{"formula": "monoclinic Sc₄GeAs₂Se", "sg": "P2/m, no. 10", "xc": "r2SCAN", "unscreened Drude plasma frequency ħω_p [eV]": 2.32, "minimum unscreened ħω_p over polarizations [eV]": 2.10, "ħω of the lowest plasmon [eV]": 17.50, "α_s (opaque sample) [%]": 58, "luminous transmittance T_lum for a 10 nm thin film [%]": 33, "hyperbolic window width [eV]": 0.00}
{"formula": "tetragonal Ga₂SiTe", "sg": "I4̄2d, no. 122", "case": "electron carriers", "xc": "HSE06 with spin–orbit coupling", "Seebeck coefficient (1e+18 cm⁻³ doping, 600 K) [μV K⁻¹]": -643, "Seebeck coefficient (1e+19 cm⁻³ doping, 600 K) [μV K⁻¹]": -445, "Seebeck coefficient (1e+20 cm⁻³ doping, 600 K) [μV K⁻¹]": -254, "Seebeck coefficient (1e+21 cm⁻³ doping, 600 K) [μV K⁻¹]": -100}